DFT results

Task: estimate the DFT-r2SCAN result for Li2Sc3Zr5N9 (P2/m).
Answer: energy above competing phases 13 meV/atom and states at Fermi level 0.18 per eV per atom

Q: What does r2SCAN+rVV10 give for AgNbSiS4 (Amm2)?
A: The energy above competing phases is 135 meV/atom, the cohesive energy is 4.60 eV/atom and the states at Fermi level is 0.24 per eV per atom.

Q: What does DFT-r2SCAN give for YAu2O4 (C2/c) (remark: with spin-orbit coupling)?
A: The energy above competing phases is 41 meV/atom.

Q: What does r2SCAN+rVV10 give for Sc4Bi2O (I4/mmm) (remark: with spin-orbit coupling)?
A: The energy above competing phases is 103 meV/atom.

Q: What does HSE06+D3 give for Li2HgSnTe4 (I-42m)?
A: The energy above competing phases is 27 meV/atom.

Q: What does DFT-r2SCAN give for Be7Ni8Cr14Sn2O40 (Pm)?
A: The energy above competing phases is 85 meV/atom.

Q: What does DFT-r2SCAN give for BeGeSi29N40 (Pm)?
A: The energy above competing phases is 40 meV/atom.

Q: What does DFT-r2SCAN give for ZnBe5O6 (P31m)?
A: The energy above competing phases is 39 meV/atom.